[HSE06 hybrid DFT] Sn₂LaSb [P4/mmm, tetragonal]: unit cell volume = 110.6 Å³, number of atoms in the cell = 4
[DFT-LDA] Cu₄PdTa [F4̄3m, cubic]: volume of the conventional unit cell (24 atoms) = 295.4 Å³
[HSE06+D3] YSiTe₃ [P3̄1m, trigonal]: volume of the unit cell (10 atoms) = 307.2 Å³
[MACE-MPA-0 (machine-learned potential)] IrAgCs₂Cl₆ [Fm3̄m, cubic]: unit cell volume (Z = 4) = 1138 Å³